First-principles data

Calculations on sillenite-type Bi12SiO20 with r²SCAN+SOC yield an energy separation of the spin-split valence bands of 3 meV and a spin splitting of the conduction band of 180 meV. With r²SCAN+rVV10, we obtain for the rhombohedral InSe(0001)/trigonal HfS2(0001) interface an interface separation energy of 0.22 J m-2, a closest atomic contact across the interface of 3.50 angstrom and an interface dipole of -0.01 eV. Calculations on rhombohedral Zn2In3GaO8 [R-3m, No. 166] (temperature: 300, bands: hse06, carriers: electrons, doping: 19) with AMSET (r²SCAN's bands fitted to HSE06's, with spin-orbit coupling) yield an n-type Seebeck coefficient S (10¹⁹ cm⁻³, 300 K, AMSET) of -114 μV/K, a peak n-type thermoelectric power factor S²σ at 300 K from AMSET of 3.6 μW/(cm K²), a maximum n-type power factor along the best axis at 300 K (AMSET) of 3.7 μW/(cm K²), a ratio of the maximum n-type power factor along the best axis to the worst-axis power factor at the same carrier concentration (AMSET, 300 K) of 1.0 and a peak n-type ZT at 300 K with an assumed lattice thermal conductivity of 0.10. With HSE06, we obtain for Tl3HgZn2F9 [P-3m1] a theoretical band gap E_g of 4.4 eV. With r2SCAN, we obtain for the (01-11) surface of Co2Al2Si [P-3m1] (ending in Al over Co) a work function φ of 4.6 eV. Calculations on V3PN [Cmcm] with phonons alone in r²SCAN, at 300 K yield an electron mean free path λ at 300 K (r2SCAN, with any SOC correction) of 2.0 nm and a resistivity due to phonon scattering at 300 K, calculated with the r2SCAN functional and any correction for spin-orbit interaction of 66.06 μΩ-cm. Calculations on yttrium on the tin site adjacent to nitrogen on the oxygen site in romarchite (SnO) with HSE06 (remark: N_O–Y_Sn(0) has rearranged away from the named sites; shallow levels aren't counted) yield an only stable charge state of 0 e. With r2SCAN, we obtain for monoclinic Ba2Rh2Sn2N [C2/m, No. 12] a ρλ along the worst axis of 40.9 ×10⁻¹⁶ Ω m². Calculations on monoclinic RbRu(SO4)2 [C2/m, No. 12] with r2SCAN yield a rubidium 4p occupation number per atom of 6.0, a DOS-weighted average of E − E_VBM over occupied Rb 4p states of -9.96 eV, a ruthenium 4d occupation number per atom of 6.2, a DOS-weighted average of E − E_VBM over occupied Ru 4d states of -2.30 eV, a sulfur 3p occupation number per atom of 1.2 and a DOS-weighted average of E − E_VBM over occupied S 3p states of -8.23 eV. With PBEsol, we obtain for cubic MgSc3N [Pm-3m, No. 221] a bulk elastic modulus of 96 GPa. Calculations on TiSn2PtS8 [Cm] with HSE06 yield a theoretical band gap E_g of 0.5 eV. Calculations on triclinic C10H26Cl2MgN6O8 [P-1, No. 2] with HSE06 yield a theoretical E_g^dir of 4.62 eV and a bandgap calculated with spin–orbit coupling (SOC) of 4.51 eV.